compound & space group & theory & result \\
\hline
Y5HfN6 & C2/m & r²SCAN & D(E$_{F}$) with spin-orbit interaction 0.12 per eV per atom; E$_{coh}$ (SOC) 6.58 eV per atom \\
rhombohedral Y$_{8}$GeSi$_{3}$Te$_{4}$ & R$\bar{3}$m, #166 & r²SCAN+rVV10 & D(E$_{F}$) with spin-orbit interaction 0.12 per eV per atom \\